First-principles data

With r2SCAN, we obtain for Ba1 In1 Mg1 Pt2 [I-4m2] a Fermi-level DOS projected onto Ba 5d orbitals (per eV per Ba atom) of 0.48, a Fermi-level DOS projected onto Pt 5d orbitals (per eV per Pt atom) of 0.24, a Fermi-level DOS projected onto In 5s orbitals (per eV per In atom) of 0.088 and a Fermi-level DOS projected onto In 5p orbitals (per eV per In atom) of 0.66. Calculations on Cr1 Cs1 O8 P2 [C2/m] with r2SCAN+U yield a Fermi-level DOS projected onto Cr 3d orbitals (per eV per Cr atom) of 0.38, a Fermi-level DOS projected onto P 3p orbitals (per eV per P atom) of 0.006 and a Fermi-level DOS projected onto O 2p orbitals (per eV per O atom) of 0.24. With r2SCAN, we obtain for Hf2 Mn1 Ni9 [P4/mmm] a Fermi-level DOS projected onto Hf 5d orbitals (per eV per Hf atom) of 0.19, a Fermi-level DOS projected onto Mn 3d orbitals (per eV per Mn atom) of 0.25 and a Fermi-level DOS projected onto Ni 3d orbitals (per eV per Ni atom) of 0.37. With r2SCAN, we obtain for Co2 Ga1 Ti3 [P4/mmm] a Fermi-level DOS projected onto Ti 3d orbitals (per eV per Ti atom) of 0.87, a Fermi-level DOS projected onto Co 3d orbitals (per eV per Co atom) of 0.20, a Fermi-level DOS projected onto Ga 4s orbitals (per eV per Ga atom) of 0.015 and a Fermi-level DOS projected onto Ga 4p orbitals (per eV per Ga atom) of 0.073. Calculations on Al2 Mg5 Sn1 [I4/mcm] with r2SCAN yield a Fermi-level DOS projected onto Al 3p orbitals (per eV per Al atom) of 0.70, a Fermi-level DOS projected onto Sn 5s orbitals (per eV per Sn atom) of 0.056 and a Fermi-level DOS projected onto Sn 5p orbitals (per eV per Sn atom) of 0.49. Calculations on SrMg2Zn3 [Cmcm] with r2SCAN yield a Fermi-level DOS projected onto Sr 4d orbitals (per eV per Sr atom) of 0.70 and a Fermi-level DOS projected onto Zn 3d orbitals (per eV per Zn atom) of 0.004. With r2SCAN, we obtain for Al4 Pd1 Sc5 [P4/mmm] a Fermi-level DOS projected onto Sc 3d orbitals (per eV per Sc atom) of 0.50, a Fermi-level DOS projected onto Pd 4d orbitals (per eV per Pd atom) of 0.18 and a Fermi-level DOS projected onto Al 3p orbitals (per eV per Al atom) of 0.14. With r2SCAN, we obtain for Y4Ni3Al [Pmm2] a Fermi-level DOS projected onto Y 4d orbitals (per eV per Y atom) of 0.72, a Fermi-level DOS projected onto Ni 3d orbitals (per eV per Ni atom) of 0.30 and a Fermi-level DOS projected onto Al 3p orbitals (per eV per Al atom) of 0.57. Calculations on C4 Fe1 Lu2 [Ibam] with r2SCAN yield a Fermi-level DOS projected onto Lu 5d orbitals (per eV per Lu atom) of 0.022, a Fermi-level DOS projected onto Lu 4f orbitals (per eV per Lu atom) of 0.00, a Fermi-level DOS projected onto Fe 3d orbitals (per eV per Fe atom) of 0.038 and a Fermi-level DOS projected onto C 2p orbitals (per eV per C atom) of 0.009. With r2SCAN, we obtain for Eu5 Pb3 [I4/mcm] a Fermi-level DOS projected onto Eu 5d orbitals (per eV per Eu atom) of 0.44, a Fermi-level DOS projected onto Eu 4f orbitals (per eV per Eu atom) of 1.35, a Fermi-level DOS projected onto Pb 6s orbitals (per eV per Pb atom) of 0.012 and a Fermi-level DOS projected onto Pb 6p orbitals (per eV per Pb atom) of 0.86. Calculations on Ba1 Ga2 Mg1 Ru1 [P4/mmm] with r2SCAN yield a Fermi-level DOS projected onto Ba 5d orbitals (per eV per Ba atom) of 0.62, a Fermi-level DOS projected onto Ru 4d orbitals (per eV per Ru atom) of 0.25, a Fermi-level DOS projected onto Ga 4s orbitals (per eV per Ga atom) of 0.006 and a Fermi-level DOS projected onto Ga 4p orbitals (per eV per Ga atom) of 0.21. With r2SCAN, we obtain for ScPdPt6 [P4/mmm] a Fermi-level DOS projected onto Sc 3d orbitals (per eV per Sc atom) of 0.20, a Fermi-level DOS projected onto Pd 4d orbitals (per eV per Pd atom) of 0.83 and a Fermi-level DOS projected onto Pt 5d orbitals (per eV per Pt atom) of 1.07. With r2SCAN, we obtain for Y2ZnAl2 [Immm] a Fermi-level DOS projected onto Y 4d orbitals (per eV per Y atom) of 1.02, a Fermi-level DOS projected onto Zn 3d orbitals (per eV per Zn atom) of 0.016 and a Fermi-level DOS projected onto Al 3p orbitals (per eV per Al atom) of 0.36. Calculations on Sb8 Sn3 [R-3m] with r2SCAN+rVV10 yield a Fermi-level DOS projected onto Sn 5s orbitals (per eV per Sn atom) of 0.036, a Fermi-level DOS projected onto Sn 5p orbitals (per eV per Sn atom) of 0.23, a Fermi-level DOS projected onto Sb 5s orbitals (per eV per Sb atom) of 0.023 and a Fermi-level DOS projected onto Sb 5p orbitals (per eV per Sb atom) of 0.14. With r2SCAN, we obtain for Mn5 Sb1 [Cmmm] a Fermi-level DOS projected onto Mn 3d orbitals (per eV per Mn atom) of 0.57, a Fermi-level DOS projected onto Sb 5s orbitals (per eV per Sb atom) of 0.019 and a Fermi-level DOS projected onto Sb 5p orbitals (per eV per Sb atom) of 0.20. Calculations on Co6 Ga5 V1 [Cmmm] with r2SCAN yield a Fermi-level DOS projected onto V 3d orbitals (per eV per V atom) of 0.83, a Fermi-level DOS projected onto Co 3d orbitals (per eV per Co atom) of 0.41, a Fermi-level DOS projected onto Ga 4s orbitals (per eV per Ga atom) of 0.018 and a Fermi-level DOS projected onto Ga 4p orbitals (per eV per Ga atom) of 0.12. With r2SCAN, we obtain for Sr2PdCu2 [C2/m] a Fermi-level DOS projected onto Sr 4d orbitals (per eV per Sr atom) of 0.43, a Fermi-level DOS projected onto Pd 4d orbitals (per eV per Pd atom) of 0.15 and a Fermi-level DOS projected onto Cu 3d orbitals (per eV per Cu atom) of 0.070. Calculations on Nb4 Sc1 Ta1 [P-1] with r2SCAN yield a Fermi-level DOS projected onto Sc 3d orbitals (per eV per Sc atom) of 0.88, a Fermi-level DOS projected onto Ta 5d orbitals (per eV per Ta atom) of 1.01 and a Fermi-level DOS projected onto Nb 4d orbitals (per eV per Nb atom) of 1.03. With r2SCAN, we obtain for Fe4 Ge2 Yb1 [P42/mnm] a Fermi-level DOS projected onto Yb 5d orbitals (per eV per Yb atom) of 0.38, a Fermi-level DOS projected onto Yb 4f orbitals (per eV per Yb atom) of 1.52, a Fermi-level DOS projected onto Fe 3d orbitals (per eV per Fe atom) of 0.55, a Fermi-level DOS projected onto Ge 4s orbitals (per eV per Ge atom) of 0.024 and a Fermi-level DOS projected onto Ge 4p orbitals (per eV per Ge atom) of 0.27. Calculations on Au2 Ca8 Pd1 [Cm] with r2SCAN yield a Fermi-level DOS projected onto Ca 3d orbitals (per eV per Ca atom) of 0.53, a Fermi-level DOS projected onto Pd 4d orbitals (per eV per Pd atom) of 0.080 and a Fermi-level DOS projected onto Au 5d orbitals (per eV per Au atom) of 0.038. With r2SCAN, we obtain for ZrZn11Al [C2/m] a Fermi-level DOS projected onto Zr 4d orbitals (per eV per Zr atom) of 1.17, a Fermi-level DOS projected onto Zn 3d orbitals (per eV per Zn atom) of 0.007 and a Fermi-level DOS projected onto Al 3p orbitals (per eV per Al atom) of 0.20. With r2SCAN, we obtain for La1 Pt1 Y1 Zn1 [Amm2] a Fermi-level DOS projected onto La 5d orbitals (per eV per La atom) of 1.31, a Fermi-level DOS projected onto La 4f orbitals (per eV per La atom) of 0.14, a Fermi-level DOS projected onto Y 4d orbitals (per eV per Y atom) of 0.98, a Fermi-level DOS projected onto Pt 5d orbitals (per eV per Pt atom) of 0.14 and a Fermi-level DOS projected onto Zn 3d orbitals (per eV per Zn atom) of 0.013. Calculations on Ca2NiGa2 [C2/m] with r2SCAN yield a Fermi-level DOS projected onto Ca 3d orbitals (per eV per Ca atom) of 0.38, a Fermi-level DOS projected onto Ni 3d orbitals (per eV per Ni atom) of 0.50, a Fermi-level DOS projected onto Ga 4s orbitals (per eV per Ga atom) of 0.036 and a Fermi-level DOS projected onto Ga 4p orbitals (per eV per Ga atom) of 0.70. With r2SCAN, we obtain for Rh2SnBi [P21/c] a Fermi-level DOS projected onto Rh 4d orbitals (per eV per Rh atom) of 0.23, a Fermi-level DOS projected onto Sn 5s orbitals (per eV per Sn atom) of 0.025, a Fermi-level DOS projected onto Sn 5p orbitals (per eV per Sn atom) of 0.16, a Fermi-level DOS projected onto Bi 6s orbitals (per eV per Bi atom) of 0.031 and a Fermi-level DOS projected onto Bi 6p orbitals (per eV per Bi atom) of 0.17. With r2SCAN, we obtain for Ca2Ni3RhSb4 [P-4m2] a Fermi-level DOS projected onto Ca 3d orbitals (per eV per Ca atom) of 0.35, a Fermi-level DOS projected onto Ni 3d orbitals (per eV per Ni atom) of 0.70, a Fermi-level DOS projected onto Rh 4d orbitals (per eV per Rh atom) of 1.04, a Fermi-level DOS projected onto Sb 5s orbitals (per eV per Sb atom) of 0.072 and a Fermi-level DOS projected onto Sb 5p orbitals (per eV per Sb atom) of 0.43. With r2SCAN, we obtain for Nb1 Rh5 Sc2 [Pbam] a Fermi-level DOS projected onto Sc 3d orbitals (per eV per Sc atom) of 0.25, a Fermi-level DOS projected onto Nb 4d orbitals (per eV per Nb atom) of 0.38 and a Fermi-level DOS projected onto Rh 4d orbitals (per eV per Rh atom) of 0.53. With r2SCAN, we obtain for Al9 Fe3 La1 [C2/m] a Fermi-level DOS projected onto La 5d orbitals (per eV per La atom) of 0.46, a Fermi-level DOS projected onto La 4f orbitals (per eV per La atom) of 0.086, a Fermi-level DOS projected onto Fe 3d orbitals (per eV per Fe atom) of 0.66 and a Fermi-level DOS projected onto Al 3p orbitals (per eV per Al atom) of 0.16. Calculations on Fe3 Ni2 [Pmna] with r2SCAN yield a Fermi-level DOS projected onto Fe 3d orbitals (per eV per Fe atom) of 0.51 and a Fermi-level DOS projected onto Ni 3d orbitals (per eV per Ni atom) of 0.53. With r2SCAN+rVV10, we obtain for Ba1 Co1 P1 Zn1 [P4/nmm] a Fermi-level DOS projected onto Ba 5d orbitals (per eV per Ba atom) of 0.56, a Fermi-level DOS projected onto Co 3d orbitals (per eV per Co atom) of 0.58, a Fermi-level DOS projected onto Zn 3d orbitals (per eV per Zn atom) of 0.006 and a Fermi-level DOS projected onto P 3p orbitals (per eV per P atom) of 0.25. With r2SCAN, we obtain for Sc2SnC MAX phase a Fermi-level DOS projected onto Sc 3d orbitals (per eV per Sc atom) of 0.62, a Fermi-level DOS projected onto Sn 5s orbitals (per eV per Sn atom) of 0.028, a Fermi-level DOS projected onto Sn 5p orbitals (per eV per Sn atom) of 0.29 and a Fermi-level DOS projected onto C 2p orbitals (per eV per C atom) of 0.015. Calculations on Ga3 La2 Ni2 Sn1 [Cmmm] with r2SCAN yield a Fermi-level DOS projected onto La 5d orbitals (per eV per La atom) of 0.83, a Fermi-level DOS projected onto La 4f orbitals (per eV per La atom) of 0.073, a Fermi-level DOS projected onto Ni 3d orbitals (per eV per Ni atom) of 0.48, a Fermi-level DOS projected onto Ga 4s orbitals (per eV per Ga atom) of 0.022, a Fermi-level DOS projected onto Ga 4p orbitals (per eV per Ga atom) of 0.44 and a Fermi-level DOS projected onto Sn 5s orbitals (per eV per Sn atom) of 0.019. With r2SCAN, we obtain for Ag3 Al1 Ca2 [Fmmm] a Fermi-level DOS projected onto Ca 3d orbitals (per eV per Ca atom) of 0.56, a Fermi-level DOS projected onto Ag 4d orbitals (per eV per Ag atom) of 0.052 and a Fermi-level DOS projected onto Al 3p orbitals (per eV per Al atom) of 1.44.